* VCrMn2 (P4/mmm): DFT-r2SCAN modulus of rigidity 87.9 GPa, E 203 GPa, Poisson coefficient 0.15, mass density 6.39 g cm⁻³, bulk modulus (K) 97.1 GPa, universal anisotropy factor A_U 0.00
* wurtzite zinc oxide, zinc divacancy: PBE0 (remark: the host may rearrange around v_Zn–v_Zn(-1)) association energy (V_Zn (q = -1) + V_Zn (q = 0) -> (V_Zn–V_Zn) (q = -1), energy cost of separating the pair) 1.42 eV